| compound | symmetry | system | theory | absolute Seebeck coefficient S(T = 300 K) at doping level N = 1e+18 cm⁻³ [uV/K] | absolute Seebeck coefficient S(T = 300 K) at doping level N = 1e+19 cm⁻³ [uV/K] | absolute Seebeck coefficient S(T = 300 K) at doping level N = 1e+20 cm⁻³ [uV/K] | absolute Seebeck coefficient S(T = 300 K) at doping level N = 1e+21 cm⁻³ [uV/K] |
|---|---|---|---|---|---|---|---|
| In₅AgTe₈ | P-42m | hole transport | HSE06+SOC | 366 | 197 | 120 | 70 |